According to DFT (r2SCAN), Zr5Os4 (I-43m) has a unit cell volume (126 atoms) of 2291 Å³.